PBEsol+DMFT run on Al6RhNi2Co2Ru (Pmm2, orthorhombic) finished: electronic heat capacity coefficient = 18.01 mJ/(mol K²)
r2SCAN run on Bi4AgF13 (I-4, tetragonal) finished: molar heat capacity at constant volume at 50 K = 112 J/(mol K), molar heat capacity at constant volume at 100 K = 236 J/(mol K), molar heat capacity at constant volume at 200 K = 362 J/(mol K), molar heat capacity at constant volume at 298 K = 405 J/(mol K), molar heat capacity at constant volume at 600 K = 437 J/(mol K), molar heat capacity at constant volume at 1000 K = 445 J/(mol K)
r2SCAN run on In2Pt9Zr (P4/mmm, tetragonal) finished: convex hull distance ΔE_hull = 0.0 meV/atom, cohesive energy = 5.83 eV per atom, density of states at the Fermi level = 0.57 per eV per atom, unrenormalized Sommerfeld coefficient γ_0 = 16.1 mJ/(mol K²), density = 17.74 g/cm³, ΔH_f (incl. SOC) = -0.658 eV per atom
r2SCAN run on Al2CuAgSe4 (I-42m, tetragonal) finished: lowest zone-centre optic mode frequency (negative when imaginary) = 54.17 cm-1, isotropically averaged linear thermal expansion coefficient (TEC) at 300 K = 6.822 10⁻⁶/K, overall Grueneisen parameter (T = 300 K) = 0.820, C_p at 300 K = 185.60 J/(mol K), entropy (298.15 K) = 284.00 J/(mol K)
r2SCAN run on Mo3Sc2Ge4 (Pnma, orthorhombic) finished: convex hull distance ΔE_hull = 0.0 meV/atom, cohesive energy = 5.07 eV per atom, density of states at the Fermi level = 0.34 per eV per atom, unrenormalized Sommerfeld coefficient γ_0 = 7.11 mJ/(mol K²), density = 7.49 g/cm³
r2SCAN run on Zn7AgBa2 (P-4m2, tetragonal) finished: convex hull distance ΔE_hull = 74 meV/atom, cohesive energy = 1.91 eV per atom, density of states at the Fermi level = 0.65 per eV per atom, unrenormalized Sommerfeld coefficient γ_0 = 15.3 mJ/(mol K²), density = 6.27 g/cm³
r2SCAN+U run on TaMnO4 (C2/m, monoclinic) finished: phonon contribution to the entropy (T = 50 K) = 7.2 J/(mol K), phonon contribution to the entropy (T = 100 K) = 27.0 J/(mol K), phonon contribution to the entropy (T = 200 K) = 73.2 J/(mol K), phonon contribution to the entropy (T = 298 K) = 113.4 J/(mol K), phonon contribution to the entropy (T = 600 K) = 202.2 J/(mol K), phonon contribution to the entropy (T = 1000 K) = 274.8 J/(mol K)
r2SCAN run on Mg2BaGe2 (I4/mmm, tetragonal) finished: convex hull distance ΔE_hull = 0.0 meV/atom, cohesive energy = 3.20 eV per atom, density of states at the Fermi level = 0.17 per eV per atom, unrenormalized Sommerfeld coefficient γ_0 = 2.05 mJ/(mol K²), density = 4.45 g/cm³
r2SCAN run on Al3Ca (R-3m, rhombohedral) finished: convex hull distance ΔE_hull = 8 meV/atom, cohesive energy = 3.48 eV per atom, density of states at the Fermi level = 0.41 per eV per atom, unrenormalized Sommerfeld coefficient γ_0 = 3.92 mJ/(mol K²), density = 2.47 g/cm³
r2SCAN run on Ta3TiC4 (Pm-3m, cubic) finished: phonon contribution to the entropy (T = 50 K) = 8.8 J/(mol K), phonon contribution to the entropy (T = 100 K) = 40.0 J/(mol K), phonon contribution to the entropy (T = 200 K) = 100.0 J/(mol K), phonon contribution to the entropy (T = 298 K) = 151.2 J/(mol K), phonon contribution to the entropy (T = 600 K) = 267.2 J/(mol K), phonon contribution to the entropy (T = 1000 K) = 364.0 J/(mol K)
r2SCAN, harmonic, at constant volume run on yttrium monosilicide (YSi) (Pnma, orthorhombic) finished: harmonic heat capacity at 298 K by r2SCAN = 45.4 J/(mol K)
r2SCAN run on FeNiCu (P4/nmm) finished: convex hull distance ΔE_hull = 74 meV/atom, cohesive energy = 4.40 eV per atom, density of states at the Fermi level = 0.77 per eV per atom, unrenormalized Sommerfeld coefficient γ_0 = 5.43 mJ/(mol K²), density = 8.76 g/cm³
r2SCAN, harmonic, at constant volume run on hafnium dodecaboride (HfB12) (Fm-3m, cubic), element: Hf finished: harmonic heat capacity at 298 K by r2SCAN = 164 J/(mol K)
r2SCAN run on Co2CuGe (I4/mmm) finished: convex hull distance ΔE_hull = 113 meV/atom, cohesive energy = 4.25 eV per atom, density of states at the Fermi level = 0.67 per eV per atom, unrenormalized Sommerfeld coefficient γ_0 = 6.32 mJ/(mol K²), density = 9.28 g/cm³
r2SCAN run on GaIn5Sc6 (Cmmm, orthorhombic) finished: convex hull distance ΔE_hull = 22 meV/atom, cohesive energy = 3.81 eV per atom, density of states at the Fermi level = 0.56 per eV per atom, unrenormalized Sommerfeld coefficient γ_0 = 15.7 mJ/(mol K²), density = 5.83 g/cm³
r2SCAN run on LiAlGe (F-43m) finished: molar heat capacity at constant volume at 50 K = 9.6 J/(mol K), molar heat capacity at constant volume at 100 K = 30.3 J/(mol K), molar heat capacity at constant volume at 200 K = 56.1 J/(mol K), molar heat capacity at constant volume at 298 K = 65.1 J/(mol K), molar heat capacity at constant volume at 600 K = 72.3 J/(mol K), molar heat capacity at constant volume at 1000 K = 73.8 J/(mol K)
r2SCAN run on AlPt12Zr3 (P4/mmm, tetragonal) finished: convex hull distance ΔE_hull = 1 meV/atom, cohesive energy = 6.58 eV per atom, density of states at the Fermi level = 0.27 per eV per atom, unrenormalized Sommerfeld coefficient γ_0 = 10.4 mJ/(mol K²), density = 17.26 g/cm³, ΔH_f (incl. SOC) = -0.993 eV per atom
PBEsol+DMFT run on TiSi (P4/mmm) finished: electronic heat capacity coefficient = 2.714 mJ/(mol K²)
PBEsol+DMFT run on Ni5Ag3 (Fmmm) finished: electronic heat capacity coefficient = 129.84 mJ/(mol K²)
r2SCAN run on Sn3Rh2CoMg3 (P-62m, hexagonal) finished: convex hull distance ΔE_hull = 72 meV/atom, cohesive energy = 3.71 eV per atom, density of states at the Fermi level = 0.42 per eV per atom, unrenormalized Sommerfeld coefficient γ_0 = 9.00 mJ/(mol K²), density = 7.33 g/cm³, ΔH_f (incl. SOC) = -0.317 eV per atom
r2SCAN run on Ni6La6P17 (I-43m, cubic) finished: convex hull distance ΔE_hull = 0.0 meV/atom, cohesive energy = 4.80 eV per atom, density of states at the Fermi level = 0.21 per eV per atom, unrenormalized Sommerfeld coefficient γ_0 = 14.8 mJ/(mol K²), density = 5.37 g/cm³ [expt.: Sommerfeld coefficient = 45 mJ/(mol K²) (polycrystal, adiabatic calorimetry)]
r2SCAN run on Pt2RhLa4 (C2/m, monoclinic) finished: convex hull distance ΔE_hull = 53 meV/atom, cohesive energy = 5.59 eV per atom, density of states at the Fermi level = 0.75 per eV per atom, unrenormalized Sommerfeld coefficient γ_0 = 12.32 mJ/(mol K²), density = 8.49 g/cm³, ΔH_f (incl. SOC) = -0.922 eV per atom
r2SCAN+rVV10 run on glassy silicon oxynitride (N/(N+O) = 0.73) (remark: a learned potential made the glass) finished: S_vib at T = 300 K = 1.25 k_B per atom, ZPE = 110 meV/atom
r2SCAN run on Zn6PtNiSr2 (Fm-3m, cubic) finished: convex hull distance ΔE_hull = 79 meV/atom, cohesive energy = 2.61 eV per atom, density of states at the Fermi level = 0.31 per eV per atom, unrenormalized Sommerfeld coefficient γ_0 = 7.3 mJ/(mol K²), density = 6.48 g/cm³, ΔH_f (incl. SOC) = -0.334 eV per atom
r2SCAN+rVV10 run on ordered VTe0.5Se1.5 (P-6m2, hexagonal) finished: convex hull distance ΔE_hull = 126 meV/atom, cohesive energy = 4.13 eV per atom, density of states at the Fermi level = 0.11 per eV per atom, unrenormalized Sommerfeld coefficient γ_0 = 0.78 mJ/(mol K²), density = 5.90 g/cm³, ΔH_f (incl. SOC) = -0.715 eV per atom
PBEsol+DMFT run on Al2Co2AuFeTi2 (P-4m2, tetragonal), +1.5% equibiaxial strain in (001) finished: electronic heat capacity coefficient = 29.720 mJ/(mol K²)
PBEsol run on MgSnPBi (I212121, orthorhombic) finished: lowest zone-centre optic mode frequency (negative when imaginary) = 41.19 cm-1, isotropically averaged linear thermal expansion coefficient (TEC) at 300 K = 2.346 10⁻⁶/K, overall Grueneisen parameter (T = 300 K) = 0.226, C_p at 300 K = 93.24 J/(mol K), entropy (298.15 K) = 154.76 J/(mol K)
PBEsol+DMFT run on MgWRh2 (P4/mmm), +1.5% biaxial strain in the (100) plane finished: electronic heat capacity coefficient = 6.060 mJ/(mol K²)
r2SCAN run on NiSc2Si (P21/m, monoclinic) finished: convex hull distance ΔE_hull = 33 meV/atom, cohesive energy = 5.05 eV per atom, density of states at the Fermi level = 0.19 per eV per atom, unrenormalized Sommerfeld coefficient γ_0 = 1.84 mJ/(mol K²), density = 4.19 g/cm³
r2SCAN+U run on CrYGeO5 (Pbam, orthorhombic) finished: molar heat capacity at constant volume at 50 K = 13.6 J/(mol K), molar heat capacity at constant volume at 100 K = 49.6 J/(mol K), molar heat capacity at constant volume at 200 K = 109.6 J/(mol K), molar heat capacity at constant volume at 298 K = 144.8 J/(mol K), molar heat capacity at constant volume at 600 K = 182.4 J/(mol K), molar heat capacity at constant volume at 1000 K = 192.8 J/(mol K)
r2SCAN+rVV10 run on SnBaAsO (P63mc, hexagonal) finished: convex hull distance ΔE_hull = 104 meV/atom, cohesive energy = 4.38 eV per atom, density of states at the Fermi level = 0.30 per eV per atom, unrenormalized Sommerfeld coefficient γ_0 = 2.80 mJ/(mol K²), density = 5.51 g/cm³, ΔH_f (incl. SOC) = -1.481 eV per atom
PBEsol+DMFT run on 2H-NbS2 (P63/mmc), +2% uniaxial strain along [11-20] finished: electronic heat capacity coefficient = 7.998 mJ/(mol K²) [expt.: unstrained NbS2 (2H, P63/mmc): Sommerfeld coefficient = 18 mJ/(mol K²) (approximate value)]